{"formula": "ferroelectric LN", "xc": "r2SCAN meta-GGA", "cell volume V (hexagonal axes, 30 atoms) [Å³]": 317.4}
{"formula": "CaSe3", "sg": "Aea2", "xc": "DFT-LDA", "cell volume V [Å³]": 382.0, "number of atoms in the cell": 16}
{"formula": "FeNi5Pd", "sg": "Imm2", "xc": "SevenNet-0 (machine-learned potential)", "cell volume V (Z = 2) [Å³]": 161.6}
{"formula": "PtZn3", "sg": "Pmmn", "xc": "DFT (PBEsol)", "cell volume V (Z = 2) [Å³]": 110.6}
{"formula": "TiCuNi2", "sg": "I4/mmm", "xc": "DFT (PBEsol)", "cell volume V (Z = 2) [Å³]": 92.99, "volume per atom [Å³]": 11.62}
{"formula": "ZrMg6S8", "sg": "P-3m1", "xc": "HSE06 hybrid DFT", "cell volume V (15 atoms) [Å³]": 282.4}
{"formula": "ZnO", "sg": "P3m1", "xc": "rigid-ion Morse (force field)", "cell volume V (Z = 5) [Å³]": 116.5}
{"formula": "Pb2RuLiO6", "sg": "I4/m", "xc": "MACE-MPA-0 (machine-learned potential)", "remark": "doubtful: it relaxed to a cell whose proportions differ from the given one's by over 8%", "cell volume V [Å³]": 257.3, "number of formula units Z": 2}
{"formula": "TaTi2O6", "sg": "P312", "xc": "SevenNet-l3i5 (machine-learned potential)", "cell volume V [Å³]": 98.34, "number of atoms in the cell": 9}
{"formula": "PtBa2", "sg": "Pnnm", "xc": "DFT (PBE)", "cell volume V (Z = 2) [Å³]": 263.5}
{"formula": "PbAuPdZr", "sg": "F-43m", "xc": "HSEsol", "cell volume V (16 atoms) [Å³]": 305.0}
{"formula": "Al4Mn", "sg": "I4/m", "xc": "r2SCAN meta-GGA", "remark": "doubtful", "cell volume V [Å³]": 145.3, "number of formula units Z": 2}
{"formula": "Al6WTi", "sg": "P4/mmm", "xc": "r2SCAN meta-GGA", "cell volume V [Å³]": 121.0, "number of atoms in the cell": 8}
{"formula": "WCdPb2O6", "sg": "Imm2", "xc": "r2SCAN meta-GGA", "cell volume V (20 atoms) [Å³]": 298.9, "volume per atom [Å³]": 14.94}
{"formula": "Sc3Si", "sg": "P6_3/mmc", "xc": "r²SCAN+rVV10", "cell volume V [Å³]": 157.8, "number of atoms in the cell": 8}
{"formula": "ScCdBa2Te4I", "sg": "Cmc2_1", "xc": "r2SCAN meta-GGA", "cell volume V [Å³]": 1301, "number of formula units Z": 4}